{"formula": "triclinic C12H8MnN6O5", "sg": "P-1", "xc": "r2SCAN+rVV10", "avg. spin mag. moment per Mn (own + induced) [μ_B]": 5}
{"formula": "Li3SbSe4", "sg": "I-42m", "xc": "r2SCAN+rVV10", "basal-plane hole effective mass [m_0]": 1.3, "c-axis hole effective mass [m_0]": 1.0}
{"formula": "orthorhombic ZnPd6Ti5", "sg": "Immm", "xc": "r2SCAN", "formation energy from the elements [eV per atom]": -0.6}
{"formula": "tetragonal CuCaBN", "sg": "P4/nmm", "xc": "r2SCAN", "average QTAIM charge of Ca [e]": 1.47, "average QTAIM charge of Cu [e]": -0.01, "average QTAIM charge of B [e]": 0.66, "average QTAIM charge of N [e]": -2.12}
{"formula": "monoclinic Rb2Mn2C12O12·2H2O", "sg": "P2_1/c", "xc": "r2SCAN+rVV10", "C46 [GPa]": -1.5}
{"formula": "RbAlBr5Cl", "sg": "P1", "xc": "r2SCAN", "V/N [Å^3/atom]": 38}
{"formula": "HfSnO4", "sg": "I-4m2", "xc": "r2SCAN", "maximum longitudinal piezoelectric modulus e [C m⁻²]": 0.06, "highest longitudinal piezoelectric charge constant d [pC/N]": 0.3, "maximum shear piezoelectric coefficient d [pC/N]": 2.1, "absolute hydrostatic piezoelectric constant dh [pC/N]": 0.0, "max. longitudinal piezo voltage constant g [mV m/N]": 3.4, "maximum thickness-mode electromechanical coupling coefficient k_t² [%]": 0.0}
{"formula": "monoclinic In2SbP", "sg": "Cm", "xc": "r2SCAN+rVV10", "formation energy from the elements [eV per atom]": -0.2}